## Sr6CTeCl6 (P4/mmm)
r2SCAN meta-GGA results
volume per atom: 31.6 Å^3/atom

## HfSiO4 (I41/amd), interstitial P, in the growth that favours it most
r²SCAN with HSE06 band edges results
remark: further charges may be stable
formation energy with the Fermi level at midgap: 7.00 eV

## orthorhombic Ni5GaB2 (Immm)
r2SCAN meta-GGA results
volume per atom: 10.0 Å^3/atom

## Fe4Al2C (I41/amd)
r2SCAN meta-GGA results
N_3d(EF) of Fe in states/(eV·Fe atom): 0.42
N_3p(EF) of Al in states/(eV·Al atom): 0.071
N_2p(EF) of C in states/(eV·C atom): 0.064

## Ag(AsF6)2 (P-1), (100) surface, ending in F over 2 F, from the bulk band edges
HSE06 hybrid DFT results
surface IP: 11.54 eV

## tetragonal TaPdAl2 (P4/mmm)
r2SCAN meta-GGA results
5d orbital population per Ta atom (occupied states): 4.2
Ta 5d-band center vs. EF (occupied states): -2.42 eV
4d orbital population per Pd atom (occupied states): 9.4
Pd 4d-band center vs. EF (occupied states): -4.18 eV
3p orbital population per Al atom (occupied states): 2.2
Al 3p-band center vs. EF (occupied states): -4.06 eV

## (011) orthorhombic CaAu2 surface (Imma)
DFT (PBEsol) results
WF: 3.88 eV

## tetragonal La2ScPd4Si3 (P-4m2)
r2SCAN meta-GGA results
spectral reflectance R(λ) at 450 nm: 43 %
spectral reflectance R(λ) at 550 nm: 44 %
spectral reflectance R(λ) at 633 nm: 47 %
spectral reflectance R(λ) at 650 nm: 47 %

## trigonal KCrTeO6 (P312)
r2SCAN meta-GGA results
hole eff. mass (ab plane): 6.3 m_0
hole eff. mass (c direction): 27 m_0

## monoclinic PdGa2Br6Cl2 (C2/m)
HSE06 hybrid DFT results
calculated minimum vertical gap between the valence and conduction bands: 2.90 eV
calculated electronic band gap Eg with SOC included: 2.76 eV

## orthorhombic CBTSe (Ama2), n-type conduction
HSE06 + spin-orbit coupling results
maximum PF/τ at 300 K: 7.1 ×10¹⁰ W/(m K² s)
maximum PF/τ at 600 K: 17 ×10¹⁰ W/(m K² s)
maximum PF/τ at 900 K: 23 ×10¹⁰ W/(m K² s)

## Sr2EuSbO6 (P21/c)
r2SCAN meta-GGA results
K/μ: 2.11
compressional wave velocity: 5.98 km s⁻¹
transverse sound velocity: 3.22 km s⁻¹
Debye sound velocity vD: 3.60 km s⁻¹
characteristic Debye temperature Θ: 440 K
minimum lattice thermal conductivity: 1.2 W/m·K